First-principles data

Hf₂ZrRh₄Si₄ (Immm, #71) by r²SCAN → imaginary dielectric function ε2 (interband only) at 0.5 eV 41, imaginary dielectric function ε2 (interband only) at 0.75 eV 21, imaginary dielectric function ε2 (interband only) at 1 eV 16, imaginary dielectric function ε2 (interband only) at 1.25 eV 23, imaginary dielectric function ε2 (interband only) at 1.5 eV 24, imaginary dielectric function ε2 (interband only) at 2 eV 20
Sb₄Te₃ (R3̄m, #166), gap: HSE06, wavelength: 193, period: 100, width: 30, height: 150 by Meep, on r²SCAN → wire grid polarizer contrast ratio at 193 nm 12.0 dB, transmittance of the wire-grid polariser at a wavelength of 193 nm 24 %